| Crystal | Space group | Theory | CBM effective mass [mₑ] |
|---|---|---|---|
| C28H24N2O4S4 | P-1 | r²SCAN+D3(BJ) | 2.21 |
| K2PaSbO6 | P4/mmm | r2SCAN | 1.20 |
| As2STeSe | P2/m | MVS | 0.18 |
| PaBa2O3N | Immm, orthorhombic | r2SCAN | 0.59 |